As2AuU (No. 129); PET-OMat-S (machine-learned potential); volume of the unit cell (Z = 2): 160.1 Å³; volume per atom: 20.01 Å³
V3Co4Ga (Fmmm); DFT-PBEsol (remark: doubtful: it relaxed to a cell whose proportions differ from the given one's by over 8%); unit cell volume (32 atoms): 370.7 Å³
Fr5I6Na (No. 12); r2SCAN+rVV10; conventional cell volume: 1307 Å³; number of formula units Z: 2
AgCd (No. 187); PET-MAD-S 1.6 (machine-learned potential); volume of the unit cell (Z = 1): 37.77 Å³; volume per atom: 18.88 Å³
Zr5Co (Cmcm); DFT-r2SCAN; unit cell volume: 503.8 Å³; number of formula units Z: 4; volume per atom: 20.99 Å³
AuHf5 (No. 65); DFT-HSE06; unit-cell volume (Z = 2): 257.5 Å³
PbSe2 (No. 140); DFT-PBEsol; cell volume: 314.1 Å³; number of atoms in the cell: 12; volume per atom: 26.17 Å³
HfO8TiZr2 (No. 6); PET-OMat-S+D3(BJ) (machine-learned potential); unit cell volume: 135.5 Å³; number of formula units Z: 1; volume per atom: 11.29 Å³
Nb4W5 (No. 139); DFT-HSE06; volume of the unit cell: 297.9 Å³; number of atoms in the cell: 18
AsLi2O6Ta (No. 146); DFT-PBE; cell volume V (hexagonal axes, Z = 3): 294.7 Å³; volume per atom: 9.823 Å³
LaS2Sc (No. 166); DFT-r2SCAN; cell volume (hexagonal axes, Z = 3): 255.8 Å³
C14H8O2 (P21/c); HSE06+D3; cell volume: 470.2 Å³; number of formula units Z: 2